{"compound": "SnGeSi", "space_group": "P3̄m1, #164", "method": "r²SCAN+SOC", "unit cell volume [Å³]": 153.7, "number of atoms in the cell": 6, "volume per atom [Å³]": 25.62}
{"compound": "MgZnSn₂P₃Sb", "space_group": "P1, #1", "method": "PBEsol+D3(BJ)", "volume of the unit cell [Å³]": 197.0, "number of formula units Z": 1, "volume per atom [Å³]": 24.63}
{"compound": "K₂CeF₆", "space_group": "P3̄m1, #164", "method": "r²SCAN", "cell volume (9 atoms) [Å³]": 151.6}
{"compound": "Y₃LuCo₄", "space_group": "Cm, #8", "method": "r²SCAN+SOC", "unit-cell volume (Z = 2) [Å³]": 314.5, "volume per atom [Å³]": 19.66}
{"compound": "Ca₄Cu", "space_group": "Pm3̄m, #221", "method": "LDA", "unit cell volume (5 atoms) [Å³]": 166.6, "volume per atom [Å³]": 33.33}
{"compound": "CdZnSeTe", "space_group": "R3m, #160", "method": "GGA-PBEsol", "cell volume (hexagonal axes, 12 atoms) [Å³]": 337.0}
{"compound": "MgSc2HfO6", "space_group": "R-3", "method": "MACE-MPA-0 (machine-learned potential)", "conventional cell volume (hexagonal axes) [Å³]": 374.2, "number of atoms in the cell": 30}
{"compound": "K2Be2PAs", "space_group": "P-6m2", "method": "PET-OMat-S (machine-learned potential)", "cell volume [Å³]": 132.4, "number of formula units Z": 1, "volume per atom [Å³]": 22.06}